Computed values

Hf3PbC2Ge2 (space group Cmm2) was studied in PET-MAD-S 1.6 (machine-learned potential), where its unit cell volume equals 342.8 Å³ and its number of atoms in the cell equals 16. Ta16SiC8As7 (space group P-6m2) was studied in DFT-r2SCAN, where its unit cell volume equals 452.5 Å³ and its number of atoms in the cell equals 32. Within DFT-PBEsol, Ir4FeRu4 (space group I4/mmm) is found to have a unit cell volume of 241.2 Å³ and a number of atoms in the cell of 18. Within DFT-HSE06, LaBi7Fe6B14O42 (space group R-3) is found to have a unit cell volume (hexagonal axes, 210 atoms) of 2337 Å³ and a volume per atom of 11.13 Å³.